When the CoSn₂ intermetallic is calculated with r2SCAN, the relative volume of formation is -17.8 %, the formation enthalpy is 7.44 kJ/mol, the energy above competing phases is 9.9 kJ/mol, the tensile modulus is 160 GPa, the bulk modulus B is 116 GPa and the rigidity modulus is 63 GPa.